Calculated properties

At the r2SCAN level, SrCaO2 in P4/mmm shows an electron mass (in the ab plane) of 0.55 m_e and an electron mass (along c) of 0.57 m_e.